First-principles data

r2SCAN+rVV10 predicts that Li11Bi2I5 (R3m) has a density of 3.83 g/cm³, an energy above competing phases of 30 meV/atom and a cohesive energy of 2.68 eV/atom.